At the r2SCAN+U level, La2FeMoO8 (space group I-4) shows a unit-cell volume (Z = 2) of 332.2 Å³ and a volume per atom of 13.84 Å³.
At the DFT (PBEsol) level, Ba2CoOsO6 (space group Fm-3m) (remark: not the ground state) shows a unit-cell volume (Z = 4) of 505.0 Å³.
According to DFT (PBEsol), In2GaAlO6 (space group P-6m2) has a unit-cell volume of 112.3 Å³, a number of formula units Z of 1 and a volume per atom of 11.23 Å³.
According to SevenNet-l3i5 (machine-learned potential), W2VC2Si (space group Cm) has a unit-cell volume (12 atoms) of 137.9 Å³.